DFT-PBEsol gives AgAu2In3 [P3m1] a conventional cell volume (Z = 1) of 124.2 Å³ and a volume per atom of 20.69 Å³. r2SCAN+rVV10 predicts that AlCrTe$_2$ [I$\bar{4}$2d] has a conventional cell volume (Z = 4) of 477.4 Å³.